Simulation summary

orthorhombic MgAlON [Pca21] by GW (G0W0 from r²SCAN) → computed minimum vertical gap between the valence and conduction bands 5.34 eV, Z factor at the valence band edge 0.79, quasiparticle renormalization factor Z at the CBM 0.84